Calculations on FeCoPdPt (I-4m2, tetragonal) with r2SCAN yield a CIELAB lightness L* of 84, a CIELAB a* of -1, a color parameter b* of 2 and a C* value in CIELAB color space of 2.